[DFT (r2SCAN)] Zr5Ge3 (space group P63/mcm): minimal coincident interface area with diamond(001) within 2% mismatch = 158 Å²